[r2SCAN] LiZnGa (P-3m1): unit-cell volume (Z = 2) = 94.26 Å³, volume per atom = 15.71 Å³
[r2SCANh] CdCaO2 (#194): unit-cell volume (8 atoms) = 105.9 Å³
[r2SCAN+U] MoCu16Y7O32 (#5): unit-cell volume (112 atoms) = 1198 Å³
[SevenNet-l3i5 (machine-learned potential)] SnSi3O8 (#44): unit-cell volume = 437.7 Å³, number of formula units Z = 4, volume per atom = 9.120 Å³
[r2SCAN] Sn2KCl5 (#140): unit-cell volume (32 atoms) = 905.9 Å³, volume per atom = 28.31 Å³
[PBEsol] lithium iodide (LiI) (#225): unit-cell volume = 205.6 Å³, number of formula units Z = 4
[PET-OMat-S (machine-learned potential)] NiTiGe2 (#31): unit-cell volume (Z = 2) = 119.6 Å³, volume per atom = 14.95 Å³
[r2SCAN] PtZnCaGe2 (#119): unit-cell volume = 185.6 Å³, number of formula units Z = 2